First-principles data

Calculations on triclinic CaMg5(CO3)(PO4)3(OH) (P-1) with r2SCAN+rVV10 yield a B0 of 96 GPa.
With r2SCAN meta-GGA, we obtain for cubic Ru3Ta (Pm-3m) an unscreened free-electron (Drude) plasma energy of 7.96 eV, a first (lowest) plasmon energy of 10.48 eV, a plasmonic FOM (−Re ε/Im ε) at 633 nm of 0.28, a total solar absorptance of an opaque surface of 30 %, a luminous transmittance T_lum for a 10 nm thin film of 21 % and an interband ε2 averaged over 800–2500 nm of 48.
With r2SCAN+SOC, we obtain for electron carriers in elpasolite Cs2F6InNa a thermopower S with 1e+18 carriers/cm³ at 900 K of -566 uV/K, a thermopower S with 1e+19 carriers/cm³ at 900 K of -368 uV/K and a thermopower S with 1e+20 carriers/cm³ at 900 K of -182 uV/K.
With DFT (PBEsol), we obtain for Ba2SrLa3Ca6 (I4mm) a B0 of 17 GPa.
With r2SCAN meta-GGA, we obtain for tetragonal MnPd9Pt2 (P4/mmm) a mean atomic volume of 15.0 Å3/atom.
With r2SCAN meta-GGA, we obtain for hexagonal AuSiY (P6_3/mmc) an electric field gradient Vzz at Y of -0.38 ×10²¹ V/m², an yttrium electric field gradient (EFG) asymmetry parameter of 0.00 and a silicon electric field gradient (EFG) asymmetry parameter of 0.00.
Calculations on cubic ordered CaSe0.25S0.75 (Pm-3m) with the RPA on formation and cohesion (on r2SCAN's orbitals) yield a cohesive energy in the random-phase approximation of 4.50 eV/atom and a formation energy in the random phase approximation of -2.40 eV/atom.
Calculations on orthorhombic Si3Y2 (Imm2) with DFT (PBEsol) yield a mean atomic volume of 20.7 Å3/atom.
Calculations on tetragonal Cu9Si2Y (I4_1/amd) with r2SCAN meta-GGA yield a reflectivity (450 nm) of 52 %, a reflectivity (550 nm) of 54 %, a reflectivity (633 nm) of 59 % and a reflectivity (650 nm) of 59 %.
Calculations on CuAuZnGeS4 (I-4) with PET-MAD-S 1.6 (machine-learned potential) yield a formation energy from the elements of -0.44 eV/atom.
With r2SCAN+rVV10, we obtain for IBr4 (P1) a minimum Br–Br interatomic distance of 2.39 Å and a nearest-neighbour I–Br distance of 2.52 Å.
With r2SCAN meta-GGA, we obtain for Ba2LaZn2TaO8 (P4/mmm) a 5p orbital population per Ba atom (occupied states) of 5.9, a DOS-weighted average of E − E_VBM over occupied Ba 5p states of -12.50 eV, a 5d orbital population per La atom (occupied states) of 1.2, a DOS-weighted average of E − E_VBM over occupied La 5d states of -3.55 eV, a 4f orbital population per La atom (occupied states) of 0.2 and a DOS-weighted average of E − E_VBM over occupied La 4f states of -2.40 eV.
With r2SCAN meta-GGA, we obtain for orthorhombic Si6Sr (Cmcm) an intraband plasma frequency Ωp of 4.7 eV, an rms Fermi velocity √⟨v_F²⟩ of 0.79 ×10⁶ m/s, an electron–phonon coupling-weighted log-average phonon energy ħω_log of 19 meV, a λ-weighted rms phonon frequency √⟨ω²⟩ of 28 meV, an electron-phonon coupling constant λ times mean square phonon energy of 370 meV² and a phonon energy ħω where cumulative λ(ω) reaches λ/2 of 17 meV.
Calculations on rhombohedral GaNi3Sc4 (R-3m) with r2SCAN meta-GGA yield a single-crystal elastic constant C11 of 176 GPa, a single-crystal elastic constant C12 of 80.7 GPa, a single-crystal elastic constant C13 of 69.2 GPa, a single-crystal elastic constant C33 of 187 GPa, a single-crystal elastic constant C44 of 47.0 GPa and a single-crystal elastic constant C14 of -3.0 GPa.
With r2SCAN meta-GGA, we obtain for neutral Vac_Y in hexagonal InPdY (P-62m) (Y-rich) an E_form of 3.33 eV.
With r2SCAN+rVV10, we obtain for anti-Th3P4-type As3Yb4 an Yb spin moment magnitude (with SOC) of 0.13 Bohr magnetons and a total spin moment (SOC included) of 0.50 μB per formula unit.